{"compound": "orthorhombic La4NiIn3", "space_group": "Pmm2", "method": "PBEsol+DMFT", "electronic specific heat coefficient [mJ/(mol K²)]": 15.520}
{"compound": "V2Se3Te", "space_group": "R3m", "method": "PBEsol+DMFT", "electronic specific heat coefficient [mJ/(mol K²)]": 38.610}
{"compound": "Y2NiPdAs2", "space_group": "Pmc21", "method": "PBEsol+DMFT", "electronic specific heat coefficient [mJ/(mol K²)]": 4.056}
{"compound": "monoclinic ZrVTe4", "space_group": "C2/m", "method": "r2SCAN+rVV10", "E_hull [meV atom⁻¹]": 80, "cohesive energy per atom [eV per atom]": 4.21, "electronic density of states at the Fermi level N(EF) [per eV per atom]": 0.41, "unenhanced Sommerfeld coefficient γ [mJ/(mol K²)]": 5.76, "crystal density [g/cm^3]": 6.35, "DFT+SOC formation energy [eV per atom]": -0.723}